DFT results

* tetragonal SnGe2P4 (I-4, no. 82): DFT (r2SCAN) total spin moment 0.00 μB/formula unit
* triclinic Re4BiS8Br2 (P-1, no. 2): vdW-DF-cx total spin moment 0.00 μB/formula unit
* Ba2Au2CoO2Se2 (I4/mmm): hybrid DFT (HSE06) (remark: doubtful: it relaxed to a cell whose proportions differ from the given one's by over 8%; another spin order may be lower) total spin moment 3.00 μB/formula unit
* LiSrAgC4 (P1): DFT (r2SCAN) total spin moment 0.00 μB/formula unit
* hexagonal Cu3Ti (P63/mmc, no. 194): DFT (r2SCAN) total spin moment 0.00 μB/formula unit
* CoPd7 (I4/mmm): DFT (LDA) total spin moment 3.86 μB/formula unit
* HoFeO3 (Pnma): DFT (LDA) (remark: 4f moments left out) total spin moment 1.0 μB/formula unit
* tetragonal Cd4Hg2K2TeSe6 (P42nm, no. 102): hybrid DFT (HSE06) total spin moment 0.00 μB/formula unit
* GaTeCl (Pnnm): HSE06+D3 total spin moment 0.00 μB/formula unit
* ZnBeSi2N4 (I-4): hybrid DFT (HSE06) total spin moment 0.00 μB/formula unit
* monoclinic CoFe3La2As2N2 (Cm, no. 8): DFT (PBEsol) total spin moment 0.04 μB/formula unit
* Hg3Mn2Se3 (P-3m1): r²SCAN+rVV10 total spin moment 0.00 μB/formula unit
* cubic FeSe (Fm-3m, no. 225): DFT (LDA) (remark: not the ground state) total spin moment 2.88 μB/formula unit
* tetragonal Al2Rh3Fe (P4/mmm, no. 123): hybrid DFT (HSE06) total spin moment 4.66 μB/formula unit
* orthorhombic ZnLaBaTe3 (Pnma, no. 62): r²SCAN+rVV10 total spin moment 0.00 μB/formula unit
* rhombohedral AlLaO3 (R-3c, no. 167): DFT (r2SCAN) total spin moment 0.00 μB/formula unit
* C5H8O5N2 (P-1): r²SCAN+rVV10 total spin moment 0.00 μB/formula unit
* orthorhombic CrMn4SrO7 (Cmc21, no. 36): PBE+U (remark: another spin order may be lower) total spin moment 2.26 μB/formula unit
* rhombohedral Zr19Te20 (R3m, no. 160): DFT (r2SCAN) total spin moment 0.00 μB/formula unit
* orthorhombic NiFeP6 (Pna21, no. 33): DFT (r2SCAN) total spin moment 0.00 μB/formula unit
* rhombohedral LaSr4SbTe2Se2 (R3m, no. 160): r²SCAN+rVV10 total spin moment 0.00 μB/formula unit
* tetragonal CoAgO2 (P4/mmm, no. 123): LAK (remark: not the ground state) total spin moment 3.20 μB/formula unit
* monoclinic MgLi2SiO4 (Pc, no. 7): DFT (r2SCAN) total spin moment 0.00 μB/formula unit
* tetragonal IrRh2 (I41/amd, no. 141): DFT (r2SCAN) total spin moment 0.00 μB/formula unit
* monoclinic CdAgI3 (Cc, no. 9): DFT (LDA) total spin moment 0.00 μB/formula unit
* tetragonal Mg2SrSi2 (I4/mmm, no. 139): DFT (r2SCAN) total spin moment 0.00 μB/formula unit
* monoclinic MoMn2Br7 (P2/c, no. 13): r²SCAN+U+rVV10 total spin moment 0.00 μB/formula unit
* MgV8O20 (P-1): r²SCAN+rVV10 total spin moment 0.00 μB/formula unit
* Sr2Y2Cu5Si (R3m): DFT (r2SCAN) total spin moment 0.00 μB/formula unit
* monoclinic Sc4CO3 (C2/m, no. 12): DFT (r2SCAN) total spin moment 0.00 μB/formula unit
* rhombohedral double perovskite TaScPb2O6: DFT (r2SCAN) total spin moment 0.00 μB/formula unit
* hexagonal FeLiAs (P-62m, no. 189): DFT (PBE) total spin moment 0.00 μB/formula unit